HfMn6Sn6 [P6/mmm, hexagonal], (10-11) surface, 8.2 Å thick
functional: DFT (PBEsol)
E_vac − E_F: 4.4 eV

MnFeO(BO3) [Pnma, orthorhombic]
functional: r2SCAN+U
electron m* (∥ b): 2.7 m₀
electron mass parallel to the a-axis: 29 m₀
electron effective mass along c: 36 m₀

Ba5Hg2Sb4O2 [C2/m, monoclinic]
functional: r2SCAN+rVV10
density of states at the Fermi energy: 0.079 per eV per atom

InGa3SbAs3 [Pm]
functional: r2SCAN meta-GGA
density: 5.421 g cm⁻³
average nearest-neighbor distance: 2.520 angstrom
a: 6.858 angstrom
cell length b: 4.140 angstrom
cell parameter along the c axis: 7.233 angstrom
∠(a, c) of the conventional cell: 90.21 degrees

Dy2FeCo2 [Immm, orthorhombic]
functional: r2SCAN meta-GGA
V/N: 18 Å3/atom

Si2(CN2)N2 [Aea2, orthorhombic], V_Si^0, Si-rich
functional: r2SCAN meta-GGA
E_form: 9.6 eV

BaPd4Au8 [I4/mmm, tetragonal]
functional: r2SCAN meta-GGA
spectral reflectance R(λ) at 450 nm: 46 %
spectral reflectance R(λ) at 550 nm: 50 %
spectral reflectance R(λ) at 633 nm: 54 %
spectral reflectance R(λ) at 650 nm: 55 %

Sc3Ni8Au [R3m, rhombohedral]
functional: r2SCAN meta-GGA
density of states at the Fermi energy: 0.67 per eV per atom

thallium chloride [Cmcm, orthorhombic]
functional: r2SCAN+rVV10
density: 6.77 g cm⁻³
signed distance to the hull of all other phases (positive above): 14 meV atom⁻¹
E_coh: 3.01 eV/atom
measured: TlCl (CsCl type (B2), Pm-3m): density 7 g/cm³; TlCl (Pm-3m): cohesive energy 121.7 kcal/mol

AgSn2Sb3 [Cc]
functional: r2SCAN+rVV10
product of resistivity and electron mean free path along the least favourable axis: 456 ×10⁻¹⁶ Ω m²

Sr3Ta4O12 [Im-3m, cubic], (211) surface
functional: r2SCAN meta-GGA
surface energy γ: 1.4 J m⁻²

W3B4 [Immm]
functional: r2SCAN meta-GGA
bulk modulus B: 353 GPa